Computed values

NiTi₃H (P4₂/mmc) | DFT (r2SCAN) | unit cell volume: 125.8 Å³ | number of formula units Z: 2
Ba3GeS3O2 (Cmm2) | mBEEF | unit cell volume (18 atoms): 482.3 Å³
V2CuC (R-3m) | DFT (PBEsol) | unit cell volume (hexagonal axes, Z = 3): 133.7 Å³ | volume per atom: 11.14 Å³
Ir₂Ba₂LiKO₉ (P6₃/mmc) | hybrid DFT (HSE06) | unit cell volume: 414.9 Å³ | number of atoms in the cell: 30 | volume per atom: 13.83 Å³
AgLaMgNa (F-43m) | PET-MAD-S 1.6 (machine-learned potential) | unit cell volume: 424.5 Å³ | number of formula units Z: 4 | volume per atom: 26.53 Å³
AlCr₂Mo (Fm-3m) | MS2 (remark: doubtful) | unit cell volume: 216.1 Å³ | number of atoms in the cell: 16
Zn₆HgTe₇ (I-4m2) | MACE-MPA-0 (machine-learned potential) | unit cell volume (Z = 2): 862.3 Å³
Sr2TeCl2 (P-3m1) | r2SCAN+rVV10 | unit cell volume (Z = 1): 158.1 Å³ | volume per atom: 31.62 Å³
Mo₃Ir₂O₁₂ (Ia-3d) | r2SCAN+U | unit cell volume: 2111 Å³ | number of formula units Z: 8 | volume per atom: 15.52 Å³
Pb₄PdPt (P4/mmm) | HISS | unit cell volume (Z = 1): 151.3 Å³
Al₂GaFe₃ (P6₃/mmc) | DFT (r2SCAN) | unit cell volume (12 atoms): 159.5 Å³
HfTiO4 (I41/a) | MACE-MPA-0 (machine-learned potential) | unit cell volume (24 atoms): 260.8 Å³
Hg₃ZnBa₈As₂P₆ (P1) | DFT (PBEsol) | unit cell volume (20 atoms): 595.1 Å³ | volume per atom: 29.75 Å³
VTe₂ (P-6m2) | r2SCAN+rVV10 | unit cell volume: 244.0 Å³ | number of formula units Z: 3
TaGe₂ (P6₂22) | DFT (PBE) | unit cell volume: 147.6 Å³ | number of atoms in the cell: 9
Ir₅Co₃Nb₄ (P2/m) | HSE12s (remark: doubtful) | unit cell volume: 181.8 Å³ | number of formula units Z: 1